Computed values

[DFT-r2SCAN] Zn2TiO4 (space group P4122): unit cell volume (Z = 4) = 303.4 Å³
[DFT-PBEsol] Hf1 P5 Ti3 (space group No. 8): unit cell volume (18 atoms) = 302.4 Å³, volume per atom = 16.80 Å³
[SevenNet-0 (machine-learned potential)] Ge1 O4 Sn1 (space group No. 14): cell volume = 123.0 Å³, number of atoms in the cell = 12
[PBE+D3(BJ)] Ga1 Nb1 S4 (space group No. 187): cell volume V = 109.7 Å³, number of atoms in the cell = 6
[SevenNet-0 (machine-learned potential)] As2 Cs5 K1 (space group No. 187): volume of the unit cell = 389.2 Å³, number of atoms in the cell = 8
[DFT-r2SCAN] N2 Nb1 Ta1 (space group No. 12): cell volume V (16 atoms) = 173.1 Å³, volume per atom = 10.82 Å³
[Stillinger-Weber (force field)] Te1 Zn1: unit cell volume (8 atoms) = 227.1 Å³
[DFT-r2SCAN] Lu4 S1 Te5 (space group No. 6): unit-cell volume = 322.6 Å³, number of formula units Z = 1, volume per atom = 32.26 Å³
[DFT-PBEsol] Co1 Fe2 Mn1 (space group No. 63): unit cell volume = 158.1 Å³, number of atoms in the cell = 16, volume per atom = 9.883 Å³
[r2SCAN+rVV10] Co1 Ga1 Sb2 (space group No. 6): conventional cell volume (32 atoms) = 726.7 Å³
[PET-OMAD-S (machine-learned potential)] Ag4 Au1 In1 (space group No. 156): cell volume V (Z = 1) = 105.8 Å³
[DFT-PBE] Cd2 Pb3 Te5 (space group No. 12): cell volume = 656.9 Å³, number of formula units Z = 2, volume per atom = 32.85 Å³
[MACE-MPA-0 (a learned potential that was trained on PBE), at its own relaxed structure and not DFT's] AuCu3-type TmPt3: cell volume V (Z = 1) = 69.16 Å³
[DFT-PBEsol] Hg1 In1 Mg1 (space group No. 99): volume of the conventional unit cell = 133.6 Å³, number of formula units Z = 2
[LAK] In1 Y2 Zn1 (space group No. 123): volume of the conventional unit cell = 102.9 Å³, number of atoms in the cell = 4
[DFT-PBEsol] Ca1 Nb2 O6 Sr1 (space group No. 123): unit cell volume = 127.9 Å³, number of formula units Z = 1